Calculated properties

[HSE06+D3(BJ)] C12H12N2Te2 (P-1): m_e* = 1.18 m₀
[r²SCAN+rVV10] silver aluminum telluride (Pmn21): m_e* = 0.17 m₀
[r²SCAN+rVV10] Sc(NH3)3Cl3 (P-1): m_e* = 8.80 m₀
[r2SCAN] SrCaSi (F-43m): m_e* = 0.60 m₀
[r²SCAN+rVV10] KS3 (P21/c): m_e* = 1.60 m₀
[WC] calcium hexafluorotitanate (Fm-3m), +2% isotropic strain within the (001) plane (remark: doubtful: the result may have an error that comes from the set-up or the analysis): m_e* = 4.52 m₀
[HSE06] Cs3TbF6 (Fm-3m): m_e* = 0.47 m₀
[r2SCAN] Mg2Zn3S4Se (Imm2): m_e* = 0.21 m₀
[r2SCAN] CdZnGeSe4 (I-4), (001) in-plane biaxial strain of -4.5%, no out-of-plane cell relaxation: m_e* = 0.17 m₀
[r²SCAN+U] Li6MnFe2O6 (C2/m): m_e* = 7.10 m₀
[r²SCAN+rVV10] C10H19N2O5P (P-1): m_e* = 43.00 m₀
[rVV10] germanium disulfide (P21/c): m_e* = 0.64 m₀